Calculated properties

compound & symmetry & case & method & remark & result \\
\hline
FrAs$_{4}$O$_{6}$Br & No. 191 & - & r²SCAN+rVV10 & - & nearest neighbours (As–O) 1.81 Å; nearest neighbours (Fr–O) 3.33 Å; nearest neighbours (As–Br) 3.56 Å \\
Au$_{2}$Pd$_{5}$O$_{8}$ & No. 2 & gap: own, wavelength: 193, period: 100, width: 30, height: 150 & Meep, on r²SCAN with the gap of VASP's r²SCAN & - & wire-grid extinction ratio at 193 nm 25.9 dB; wire-grid transmittance at 193 nm 28 % \\
ZnRu$_{3}$ & No. 187 & - & r²SCAN & - & plasma frequency 5.86 eV; rms Fermi velocity 5.96 ×10⁵ m/s; resistivity times mean free path 8.80 ×10⁻¹⁶ Ω m²; lowest plasma frequency 3.42 eV; highest plasma frequency 6.76 eV; resistivity times mean free path along best axis 6.75 ×10⁻¹⁶ Ω m² \\
BaZnOS (barium zinc oxysulfide) & No. 63 & - & r²SCAN+rVV10 & - & bulk modulus 71 GPa \\
Cr$_{8}$FeMg$_{3}$O$_{16}$ & No. 1 & - & HSE & - & sizes of the largest moments within atomic spheres (Fe) 3.32 μB; sizes of the largest moments within atomic spheres (Cr) 2.47 μB \\
Pt$_{2}$TeSe & No. 123 & - & GGA-PBEsol & - & formation energy -0.08 eV per atom \\
ZnMgSeS & No. 156 & point defect Mg$_{\mathrm{Zn}}$, in the growth that favours it most & r²SCAN with HSE06 band edges & Its formation energy is below zero at every Fermi level, so either the crystal takes up this defect in bulk, or a competing phase that would limit it isn't listed & formation energy with Fermi level at valence band top (charge +2) 0.22 eV; formation energy with Fermi level at valence band top (charge 0) -0.27 eV \\
CdCoMn$_{2}$ & No. 216 & - & HSE & not the ground state & largest spin moment on one atom 4.170 μB \\
AuRb$_{3}$Te & No. 11 & - & r²SCAN+rVV10 & - & mean Bader basin volume (Rb) 32.1 Å³; mean Bader basin volume (Au) 40.8 Å³; mean Bader basin volume (Te) 66.2 Å³ \\
Zn2TeSe & P-4m2 & - & r²SCAN+rVV10 & - & vibrational free energy (50 K) 25 meV/atom; vibrational free energy (100 K) 20 meV/atom; vibrational free energy (200 K) -4 meV/atom; vibrational free energy (298 K) -38 meV/atom; vibrational free energy (600 K) -188 meV/atom; vibrational free energy (1000 K) -446 meV/atom \\
Al$_{3}$RhLa$_{3}$Si$_{2}$ & No. 189 & - & r²SCAN & - & bulk modulus 81 GPa \\
PbTe2 & Pa-3 & - & r²SCAN+rVV10 & - & mean on site force constant (Pb) 50 N/m; mean on site force constant (Te) 73 N/m \\
AgCuS (silver copper sulfide) & No. 62 & - & r²SCAN & - & mean on site force constant (Ag) 55 N/m; mean on site force constant (Cu) 71 N/m; mean on site force constant (S) 138 N/m \\
V$_{5}$S$_{6}$ & No. 163 & - & r²SCAN & - & states at the Fermi level per eV per atom of its element (V 3d) 0.37; states at the Fermi level per eV per atom of its element (S 3p) 0.058 \\
CsTl2NbS4 & I-42m & - & r²SCAN+rVV10 & - & electron mass (in the ab plane) 1.5 m_e; electron mass (along c) 1.7 m_e \\
Pd$_{2}$Ba$_{3}$Sb$_{3}$ & No. 63 & - & r²SCAN+rVV10 & - & plasma frequency 2.85 eV; rms Fermi velocity 4.82 ×10⁵ m/s; resistivity times mean free path 30.5 ×10⁻¹⁶ Ω m²; lowest plasma frequency 1.98 eV; highest plasma frequency 3.69 eV; resistivity times mean free path along best axis 18.2 ×10⁻¹⁶ Ω m² \\
VOSe & No. 156 & - & r²SCAN+rVV10 & - & states at the Fermi level 0.61 per eV per atom \\
CuCa$_{3}$Ba & No. 221 & - & r²SCAN & - & elastic constant (C11) 42.7 GPa; elastic constant (C12) 8.7 GPa; elastic constant (C44) 11.3 GPa \\
In$_{2}$GeS & No. 122 & at 300 K & r²SCAN+rVV10 & - & lattice thermal conductivity 8.4 W/(m K); isotopically pure lattice thermal conductivity 8.5 W/(m K); lattice thermal conductivity in 100 nm grains 4.1 W/(m K); lattice thermal diffusivity 5.8 mm²/s; isochoric heat capacity 1.43 MJ/(m³ K); heat capacity weighted anharmonic linewidth percent of frequency 0.88 \\
PdBaSi & No. 198 & - & r²SCAN & - & absorption of a small sphere in water (400 to 700 nm) 17 μm²/μm³; absorption of a small sphere in water (700 to 1350 nm) 6.6 μm²/μm³ \\
ReSrO$_{3}$ & No. 12 & (100) facet, 12.3 Å film & r²SCAN & - & surface energy 0.53 J/m² \\
InSn4Bi & C2/m & - & r²SCAN & - & plasma frequency 5.69 eV; rms Fermi velocity 8.30 ×10⁵ m/s; resistivity times mean free path 13.6 ×10⁻¹⁶ Ω m²; lowest plasma frequency 5.47 eV; highest plasma frequency 6.09 eV; resistivity times mean free path along best axis 11.8 ×10⁻¹⁶ Ω m² \\
Zn2GeP2Te & I-4m2 & - & HSE & - & theoretical band gap 0.70 eV \\
CuZr$_{4}$Mg & No. 123 & - & r²SCAN & - & mean Bader basin volume (Mg) 11.4 Å³; mean Bader basin volume (Zr) 24.2 Å³; mean Bader basin volume (Cu) 19.5 Å³ \\